Calculations on the (101) surface of Ba2AgScO4 [P4/mmm] with r2SCAN+rVV10 (remark: about 1.1 eV more on a face of like energy) yield a surface electron affinity Eea calculated with a semilocal XC functional of 1.99 eV and a surface semilocal IP of 4.24 eV.
Calculations on a (10-10)-oriented surface of Al4SnC4 [P63mc, #186] with r2SCAN+rVV10 (remark: a learned potential puts a cut that couldn't be used 0.39 J/m² lower) yield a surface electron affinity Eea calculated with a semilocal XC functional of 3.62 eV and a surface semilocal IP of 4.60 eV.
Calculations on a (011)-oriented surface of monazite-type BiPO4 with r2SCAN+rVV10 (remark: about 0.4 eV more on a face of like energy) yield a surface electron affinity Eea calculated with a semilocal XC functional of 3.47 eV and a surface semilocal IP of 7.90 eV.
Calculations on a (110)-oriented surface of half-Heusler NbCoSn with r2SCAN+rVV10 yield a surface electron affinity Eea calculated with a semilocal XC functional of 3.68 eV and a surface semilocal IP of 4.85 eV.
Calculations on a (101)-oriented surface of GaAl2N3 [Cm, #8] with r2SCAN+rVV10 yield a surface electron affinity Eea calculated with a semilocal XC functional of 2.28 eV and a surface semilocal IP of 6.16 eV.
Calculations on a (100)-oriented surface of Mg(IO3)2 [P21, #4] with r2SCAN (remark: a learned potential puts a cut that couldn't be used 0.09 J/m² lower) yield a surface electron affinity Eea calculated with a semilocal XC functional of 3.65 eV and a surface semilocal IP of 7.82 eV.